Calculated properties

When Cd4ZnS3Se2 in Cm is calculated with DFT (r2SCAN), the atomic volume is 25.4 Å^3/atom.

We ran DFT (r2SCAN) on Pb4MgS5 in R-3m and found that its atomic volume is 24.8 Å^3/atom.